monoclinic silver zinc phosphate (AgZnPO4) (No. 4) by r2SCAN with HSE06 band edges (remark: only lower bounds) => p-type doping limit above the VBM 1.00 eV, depth of the n-type pinning level below EC 1.64 eV
K2HfH6 (P-62m) by r2SCAN with HSE06 band edges => p-type doping limit above the VBM 2.09 eV, depth of the n-type pinning level below EC 0.48 eV